C14 Laves phase CsNa₂ by r2SCAN -> energy above the convex hull 2 meV atom⁻¹, crystal binding energy relative to isolated atoms 0.94 eV per atom, crystallographic density Dx 1.69 g/cm3
Ti₅PdIn₄ (space group P4/mmm) by r2SCAN -> energy above the convex hull 16 meV atom⁻¹, crystal binding energy relative to isolated atoms 4.02 eV per atom, crystallographic density Dx 7.29 g/cm3
A-site-ordered perovskite NdCu₃Fe₄O₁₂ by r2SCAN+U (remark: 4f levels left out) -> energy above the convex hull 21 meV atom⁻¹, crystallographic density Dx 6.14 g/cm3, total magnetic moment without the 4f contribution 0.00 μB per formula unit
PbMg₆O₈ (space group Fm3̄m) by r2SCAN -> energy above the convex hull 121 meV atom⁻¹, crystal binding energy relative to isolated atoms 4.85 eV per atom, crystallographic density Dx 5.00 g/cm3, formation energy per atom including spin-orbit coupling -2.445 eV per atom
RbTl₃Br₄ (space group Cmmm) by r2SCAN+rVV10 -> energy above the convex hull 29 meV atom⁻¹, crystal binding energy relative to isolated atoms 2.91 eV per atom, crystallographic density Dx 5.72 g/cm3, formation energy per atom including spin-orbit coupling -1.118 eV per atom
SrInI₃ (space group Cmcm) by r2SCAN+rVV10 -> energy above the convex hull 24 meV atom⁻¹, crystal binding energy relative to isolated atoms 3.14 eV per atom, crystallographic density Dx 4.62 g/cm3, formation energy per atom including spin-orbit coupling -1.333 eV per atom
LiIn₂S₃Br (space group R3̄m) by r2SCAN -> energy above the convex hull 32 meV atom⁻¹, crystal binding energy relative to isolated atoms 3.38 eV per atom, crystallographic density Dx 4.24 g/cm3
ordered CsK₀.₅Na₀.₅Te (space group Ibam) by r2SCAN+rVV10 -> energy above the convex hull 21 meV atom⁻¹, crystal binding energy relative to isolated atoms 2.67 eV per atom, crystallographic density Dx 3.76 g/cm3, formation energy per atom including spin-orbit coupling -1.230 eV per atom
C₁₃H₂₁NaO₄ (space group P1) by r2SCAN+rVV10 -> energy above the convex hull 70 meV atom⁻¹, crystal binding energy relative to isolated atoms 4.56 eV per atom, crystallographic density Dx 1.29 g/cm3
CdAs2 (space group P41212) by r2SCAN+rVV10 -> energy above the convex hull 22 meV atom⁻¹, crystal binding energy relative to isolated atoms 2.59 eV per atom, crystallographic density Dx 5.37 g/cm3 [measured: CdAs2 (tetragonal, I4122): density 5.8 g/cm³]
U(PO₄)(OH) (space group Cmce) by r2SCAN+U -> energy above the convex hull 0.0 meV atom⁻¹, crystallographic density Dx 5.83 g/cm3
Na₃BiO(OH)₄·2H₂O (space group P1̄) by r2SCAN+rVV10 -> energy above the convex hull 0.0 meV atom⁻¹, crystal binding energy relative to isolated atoms 3.68 eV per atom, crystallographic density Dx 3.66 g/cm3, formation energy per atom including spin-orbit coupling -1.311 eV per atom